{"compound": "Ru(0001) on Sn-ended CaSnO3(010) (orthorhombic perovskite structure)", "method": "r²SCAN+rVV10", "equilibrium interface separation deq [Å]": 1.76}
{"compound": "Rh(001) on a baddeleyite-structured HfO₂(−111) substrate", "method": "r²SCAN+rVV10", "equilibrium interface separation deq [Å]": 1.55}
{"compound": "K(110) on a LaAlO₃(11−20) substrate", "method": "r²SCAN+rVV10", "equilibrium interface separation deq [Å]": 2.57}
{"compound": "Rh(001) on SrMoO4(112) (scheelite structure)", "method": "r²SCAN+rVV10", "equilibrium interface separation deq [Å]": 1.64}
{"compound": "TiN(001) on a Ta₂O₅(111) substrate", "method": "r²SCAN+rVV10", "equilibrium interface separation deq [Å]": 1.88}
{"compound": "TiN(001) on a Nb₂O₅(111) substrate", "method": "r²SCAN+rVV10", "equilibrium interface separation deq [Å]": 1.90}
{"compound": "Li(110) on a Ni₂Si(101) substrate", "method": "r²SCAN+rVV10", "equilibrium interface separation deq [Å]": 1.59}
{"compound": "Sb(0001) on a rutile-structured TiO₂(101) substrate", "method": "r²SCAN+rVV10", "equilibrium interface separation deq [Å]": 2.79}